First-principles data

Calculations on Th₃N₂ in P3̄m1 with r2SCAN yield an enthalpy of formation of -1.32 eV per atom. Calculations on Ge₃O₄ in P4₂/mbc (calculated at 300 K) with r2SCAN yield a median MFP of heat-carrying phonons of 83 nm, a κ-weighted median phonon speed of 2.9 km/s and a median τph (heat carriers) of 25 ps. With HSE06, we obtain for Mg on Y's site in YAg2GaS4 in P1 (site 1a at 0.38 0.59 0.97) a charge-state transition level (+/0) referenced to the VBM of 0.24 eV, a charge-state transition level (+/0) under the CBM of 1.51 eV, a charge-state transition level (0/-) referenced to the VBM of 0.34 eV and a charge-state transition level (0/-) under the CBM of 1.42 eV. Calculations on Sc₂TiSnN in P4/mmm with r2SCAN yield a reflectivity at 450 nm of 39 %, a reflectivity at 550 nm of 43 %, a reflectivity at 633 nm of 45 % and a reflectivity at 650 nm of 47 %.